| compound | symmetry | theory | result |
|---|---|---|---|
| AmK$_{3}$O$_{6}$Sr$_{2}$ | C2/m | DFT (r2SCAN) | energy above hull 0.0 meV/atom; cohesive energy 4.57 eV/atom; density 5.02 g/cm³; formation energy with spin-orbit coupling -2.498 eV/atom |
| TlAgF2 | Amm2 | DFT (r2SCAN) | energy above hull 52 meV/atom; cohesive energy 3.18 eV/atom; density 8.65 g/cm³; formation energy with spin-orbit coupling -1.467 eV/atom |
| Cl$_{8}$Na$_{6}$Tl | Fm$\bar{3}$m | r²SCAN+rVV10 | energy above hull 45 meV/atom; cohesive energy 3.19 eV/atom; density 2.96 g/cm³; formation energy with spin-orbit coupling -1.875 eV/atom |
| ZnGe(PO4)2 | C2/m | DFT (r2SCAN) | energy above hull 23 meV/atom; cohesive energy 5.02 eV/atom; density 4.23 g/cm³ |